Simulation summary

* CdZn<sub>4</sub>Se<sub>4</sub>S (space group Imm2), Se monovacancy, 4d site at (0, 0.3, 0.27): r²SCAN with HSE06 band edges (remark: further charges may be stable) ε(+2/0) − E<sub>v</sub> 1.46 eV, E<sub>c</sub> − ε(+2/0) 0.84 eV
* BiSnSbO6 (space group P312), Ni on Sn's site: HSE06 (remark: further charges may be stable) ε(0/−1) − E<sub>v</sub> 0.61 eV, E<sub>c</sub> − ε(0/−1) 2.84 eV, ε(−1/−2) − E<sub>v</sub> 0.84 eV, E<sub>c</sub> − ε(−1/−2) 2.60 eV
* MgGeAs<sub>2</sub> (magnesium germanium arsenide) (space group I-42d), Li substitutional on Mg: r²SCAN with HSE06 band edges ε(0/−1) − E<sub>v</sub> 0.03 eV, E<sub>c</sub> − ε(0/−1) 1.48 eV
* CsNbB2O6 (space group Pmn21), B vacancy: r²SCAN with HSE06 band edges ε(−1/−3) − E<sub>v</sub> 3.24 eV, E<sub>c</sub> − ε(−1/−3) 1.57 eV
* Mg<sub>2</sub>ZnSeS<sub>2</sub> (space group Cmc2<sub>1</sub>), Ni substitutional on Mg: r²SCAN with HSE06 band edges ε(+1/0) − E<sub>v</sub> 0.66 eV, E<sub>c</sub> − ε(+1/0) 3.16 eV, ε(0/−1) − E<sub>v</sub> 2.72 eV, E<sub>c</sub> − ε(0/−1) 1.09 eV
* Sr3GeO (space group Pnma), Ge on O's site: r²SCAN+rVV10 with HSE06 band edges (remark: further charges may be stable) ε(−1/−2) − E<sub>v</sub> 0.70 eV, E<sub>c</sub> − ε(−1/−2) 0.04 eV
* Y<sub>4</sub>Hf<sub>3</sub>O<sub>12</sub> (space group P-1), O self-interstitial: r²SCAN with HSE06 band edges ε(+2/+1) − E<sub>v</sub> 0.41 eV, E<sub>c</sub> − ε(+2/+1) 5.71 eV, ε(+1/0) − E<sub>v</sub> 0.99 eV, E<sub>c</sub> − ε(+1/0) 5.12 eV, ε(0/−2) − E<sub>v</sub> 1.69 eV, E<sub>c</sub> − ε(0/−2) 4.43 eV
* Hg<sub>2</sub>ZnSe<sub>3</sub> (space group Cc), Hg monovacancy, at (0, 0.08, 0), Wyckoff 4a: HSE06 (remark: further charges may be stable) ε(+2/0) − E<sub>v</sub> 0.20 eV, E<sub>c</sub> − ε(+2/0) 0.37 eV, ε(0/−2) − E<sub>v</sub> 0.41 eV, E<sub>c</sub> − ε(0/−2) 0.16 eV
* Ba<sub>3</sub>(BO<sub>3</sub>)P (space group P6<sub>3</sub>/mmc), F substitutional on O: HSE06 ε(+1/−1) − E<sub>v</sub> 2.01 eV, E<sub>c</sub> − ε(+1/−1) 0.26 eV
* Mg<sub>2</sub>Ti<sub>3</sub>O<sub>8</sub> (space group P6<sub>3</sub>mc), N substitutional on O, 2b site (1/3, 2/3, 0.79): r²SCAN with HSE06 band edges (remark: further charges may be stable) ε(+3/−1) − E<sub>v</sub> 1.60 eV, E<sub>c</sub> − ε(+3/−1) 2.79 eV
* Sr<sub>8</sub>PtSi<sub>2</sub>O<sub>14</sub> (space group C2), Pt monovacancy: HSE06 ε(0/−2) − E<sub>v</sub> 1.51 eV, E<sub>c</sub> − ε(0/−2) 2.52 eV, ε(−2/−4) − E<sub>v</sub> 2.04 eV, E<sub>c</sub> − ε(−2/−4) 1.99 eV
* Sr(OH)<sub>2</sub> (strontium hydroxide) (space group Pnma), F substitutional on O: DD-RSH-CAM ε(+1/−1) − E<sub>v</sub> 6.09 eV, E<sub>c</sub> − ε(+1/−1) 2.47 eV
* AgCdAlTe<sub>3</sub> (space group Cm), F substitutional on Te, at (0.5, 0, 0.26), Wyckoff 2a: r²SCAN+rVV10 with HSE06 band edges ε(+1/−1) − E<sub>v</sub> 0.78 eV, E<sub>c</sub> − ε(+1/−1) 0.55 eV
* Ag<sub>2</sub>InGaSe<sub>4</sub> (space group I-4), Ag monovacancy, 2c (0, 0.5, 0.25): DD-RSH-CAM ε(0/−1) − E<sub>v</sub> 0.05 eV, E<sub>c</sub> − ε(0/−1) 1.55 eV
* Cd<sub>3</sub>TeS<sub>2</sub> (space group Fdd2), Te monovacancy: DD-RSH-CAM (remark: further charges may be stable) ε(+2/0) − E<sub>v</sub> 1.30 eV, E<sub>c</sub> − ε(+2/0) 0.79 eV
* Li<sub>4</sub>SeO<sub>5</sub> (space group C2/c), Fe substitutional on Li, frac. coords [0.2, 0.34, 0.15], Wyckoff symbol 8f: DD-RSH-CAM ε(+2/+1) − E<sub>v</sub> 3.90 eV, E<sub>c</sub> − ε(+2/+1) 3.60 eV, ε(+1/0) − E<sub>v</sub> 5.53 eV, E<sub>c</sub> − ε(+1/0) 1.96 eV
* Li2Ti6O13 (space group C2/m), O vacancy, site 4i at 0.16 0 0.9: DD-RSH-CAM (remark: further charges may be stable) ε(+2/+1) − E<sub>v</sub> 4.14 eV, E<sub>c</sub> − ε(+2/+1) 1.97 eV
* fibrous red phosphorus (P), substitutional S dopant, 2i site at (0.29, 0.37, 0.33): HSE06 ε(+1/0) − E<sub>v</sub> 0.85 eV, E<sub>c</sub> − ε(+1/0) 1.49 eV, ε(0/−1) − E<sub>v</sub> 1.75 eV, E<sub>c</sub> − ε(0/−1) 0.60 eV
* brownmillerite-type dicalcium aluminate, Al on the Ca site: DD-RSH-CAM ε(+1/−1) − E<sub>v</sub> 5.94 eV, E<sub>c</sub> − ε(+1/−1) 1.20 eV
* CdGaSbS (space group R3m), S on Sb's site: DD-RSH-CAM ε(+1/0) − E<sub>v</sub> 1.00 eV, E<sub>c</sub> − ε(+1/0) 0.01 eV
* BaSr<sub>3</sub>Ti<sub>4</sub>O<sub>12</sub> (space group P4/mmm), Ti monovacancy, 2h position, fractional coordinates 0.5, 0.5, 0.13: r²SCAN with HSE06 band edges (remark: By its imaginary polar vibration the perfect crystal would distort at 0 K, and these numbers are for the undistorted form) ε(+2/+1) − E<sub>v</sub> 0.55 eV, E<sub>c</sub> − ε(+2/+1) 2.74 eV, ε(+1/0) − E<sub>v</sub> 1.08 eV, E<sub>c</sub> − ε(+1/0) 2.21 eV, ε(0/−4) − E<sub>v</sub> 1.19 eV, E<sub>c</sub> − ε(0/−4) 2.09 eV
* alpha-alumina, S substitutional on O: DD-RSH-CAM (remark: further charges may be stable) ε(+4/+2) − E<sub>v</sub> 2.70 eV, E<sub>c</sub> − ε(+4/+2) 7.35 eV, ε(+2/0) − E<sub>v</sub> 3.16 eV, E<sub>c</sub> − ε(+2/0) 6.89 eV
* cubic dysprosium oxide, Fe at an interstitial site: r²SCAN with HSE06 band edges (remark: further charges may be stable; 4f levels left out) ε(+4/+3) − E<sub>v</sub> 0.57 eV, E<sub>c</sub> − ε(+4/+3) 4.91 eV, ε(+3/+2) − E<sub>v</sub> 1.60 eV, E<sub>c</sub> − ε(+3/+2) 3.88 eV, ε(+2/+1) − E<sub>v</sub> 2.81 eV, E<sub>c</sub> − ε(+2/+1) 2.67 eV
* Tl<sub>3</sub>Cu<sub>3</sub>Ta<sub>2</sub>S<sub>8</sub> (space group C2), Mn substitutional on Ta: r²SCAN+rVV10 with HSE06 band edges ε(0/−1) − E<sub>v</sub> 1.28 eV, E<sub>c</sub> − ε(0/−1) 1.34 eV, ε(−1/−2) − E<sub>v</sub> 1.54 eV, E<sub>c</sub> − ε(−1/−2) 1.08 eV
* ZnBeSi<sub>2</sub>N<sub>4</sub> (space group I-4), P substitutional on Si, 2b position, fractional coordinates 0, 0, 0.5: HSE06 ε(+1/0) − E<sub>v</sub> 4.71 eV, E<sub>c</sub> − ε(+1/0) 0.07 eV
* CuAlBr<sub>4</sub> (copper(I) tetrabromoaluminate) (space group P-42c), Se substitutional on Br: r²SCAN+rVV10 with HSE06 band edges (remark: further charges may be stable) ε(0/−1) − E<sub>v</sub> 1.88 eV, E<sub>c</sub> − ε(0/−1) 2.11 eV
* KTaS<sub>5</sub> (space group P2<sub>1</sub>/c), Br substitutional on S, on the 4e position, fractional coordinates 0.45, 0.08, 0.05: r²SCAN with HSE06 band edges ε(+1/0) − E<sub>v</sub> 1.29 eV, E<sub>c</sub> − ε(+1/0) 1.13 eV, ε(0/−1) − E<sub>v</sub> 1.52 eV, E<sub>c</sub> − ε(0/−1) 0.90 eV
* Li5AlO4 (space group Pbca), Al on Li's site, site 8c at 0.1 0.14 0.13: r²SCAN with HSE06 band edges (remark: further charges may be stable) ε(+2/+1) − E<sub>v</sub> 5.01 eV, E<sub>c</sub> − ε(+2/+1) 1.62 eV, ε(+1/0) − E<sub>v</sub> 5.59 eV, E<sub>c</sub> − ε(+1/0) 1.03 eV
* chalcopyrite AgAlSe2 (space group I-42d), Sr on Ag's site: r²SCAN with HSE06 band edges (remark: further charges may be stable) ε(+1/0) − E<sub>v</sub> 2.27 eV, E<sub>c</sub> − ε(+1/0) 0.03 eV
* Ag<sub>3</sub>BO<sub>3</sub> (silver orthoborate) (space group R-3c), Si substitutional on B: HSE06 ε(+1/−1) − E<sub>v</sub> 1.76 eV, E<sub>c</sub> − ε(+1/−1) 0.45 eV
* cubic Sc2O3 (space group Ia-3), Sc vacancy: PBE0 (remark: the host may rearrange around v_Sc(+1)) ε(+1/0) − E<sub>v</sub> 1.27 eV
* Sr3Ga2P4 (space group C2/c), Ga on Sr's site, site 8f at 0.12 0.37 0.54: HSE06 ε(+1/−1) − E<sub>v</sub> 0.55 eV, E<sub>c</sub> − ε(+1/−1) 1.23 eV